formula  symmetry  theory  volume of the unit cell [Å³]  number of atoms in the cell  volume per atom [Å³]
Mg₆SnSiNF  F4̄3m, #216  optB88-vdW  681.2  40  17.03